First-principles data

crystal  symmetry  case  theory  remark  result
orthorhombic CaAg3Al2  Cmmm  -  r2SCAN meta-GGA  -  interband part of Im ε(ω) at a photon energy of 0.5 eV 63; interband part of Im ε(ω) at a photon energy of 0.75 eV 50; interband part of Im ε(ω) at a photon energy of 1 eV 36; interband part of Im ε(ω) at a photon energy of 1.25 eV 22; interband part of Im ε(ω) at a photon energy of 1.5 eV 12; interband part of Im ε(ω) at a photon energy of 2 eV 11
orthorhombic VCo5  Cmmm  -  r2SCAN meta-GGA  -  saturation magnetic polarisation Js 1.13 T; spin polarization at the Fermi level -65 %
monoclinic SrGeV2O8  C2/c  hole transport  HSE06 + SOC  -  S (600 K, doping 1e+18 cm⁻³) 766 μV K⁻¹; S (600 K, doping 1e+19 cm⁻³) 567 μV K⁻¹; S (600 K, doping 1e+20 cm⁻³) 369 μV K⁻¹; S (600 K, doping 1e+21 cm⁻³) 172 μV K⁻¹
Rb2TiO3  Cmce  -  r2SCAN meta-GGA  -  shear elastic modulus 17 GPa; modulus of elasticity in tension 43 GPa
orthorhombic Ga3NP2  Imm2  neutral Ga-on-P antisite, vs. pure elements, 30 atoms/cell  DFT-LDA  doubtful: it includes the strain energy of another functional's geometry  formation energy E_f 2.24 eV
Ba5SrTe6  C2/m  -  r2SCAN+rVV10 shifted to the HSE06 gap  -  calculated onset–gap separation (E_onset − E_gap) 0.42 eV; direct optical absorption onset E_onset at 10 μm⁻¹ 2.93 eV; α_dir(589 nm) 0.00 per μm; theoretical maximum power conversion efficiency of a 0.5 μm thick solar cell from direct absorption 6.7 %
orthorhombic Sr2ZnInO5  Cmc2_1  -  HSE06 hybrid DFT  -  calculated smallest valence-to-conduction band separation at the same k-point 1.70 eV
SrPtAs  P63/mmc  (10-12) surface, ending in PtAs over 2 Sr  r2SCAN meta-GGA  -  surface formation energy 0.77 J/m2
orthorhombic Sr5Sn2Te2  Cmce  -  r2SCAN+rVV10 shifted to the HSE06 gap  -  static index of refraction (electronic only) 3.10; optical permittivity ε_opt 9.61; optical constant n at 589 nm 5.27; birefringence Δn at long wavelengths 0.188; optical anisotropy Δn (589 nm) 2.439; direct optical absorption onset E_onset at 1 μm⁻¹ 1.34 eV
GdTbZn2As2O2  P4mm  -  r2SCAN meta-GGA  -  hole effective mass mh* in the (001) plane 0.29 mₑ; hole effective mass along the c axis 1.9 mₑ
monoclinic MnPd2Au6  C2/m  -  r2SCAN meta-GGA  -  C46 0.2 GPa
zinc oxide  -  -  PET-OMAD-S (machine-learned potential)  -  softest optical mode frequency at q = 0 (negative if unstable) 86.95 cm^-1
Zr3Se  Pnma  -  r2SCAN meta-GGA  -  reflectance (λ = 450 nm) 55 %; reflectance (λ = 550 nm) 54 %; reflectance (λ = 633 nm) 56 %; reflectance (λ = 650 nm) 55 %
tetragonal Cs2MnF5  P4/mmm  -  r2SCAN+U  -  phonon cut-off frequency ν_max 600 cm^-1; highest longitudinal-optic mode frequency at the Brillouin zone centre 595 cm^-1; phonon band centre 214 cm^-1; Debye temperature ΘD based on the mean phonon frequency ⟨ω⟩ 410 K; widest phononic band gap 116 cm^-1; vibrational zero-point energy 39.8 meV atom⁻¹
monoclinic AgPdF4  C2/c  -  r2SCAN meta-GGA  -  average atomic basin volume of silver from Bader analysis 18.8 Å^3; average atomic basin volume of palladium from Bader analysis 12.9 Å^3; average atomic basin volume of fluorine from Bader analysis 13.0 Å^3
MgNiNpO6  C2/c  -  r2SCAN+U  -  average atomic basin volume of magnesium from Bader analysis 4.9 Å^3; average atomic basin volume of nickel from Bader analysis 7.6 Å^3; average atomic basin volume of neptunium from Bader analysis 13.0 Å^3; average atomic basin volume of oxygen from Bader analysis 12.8 Å^3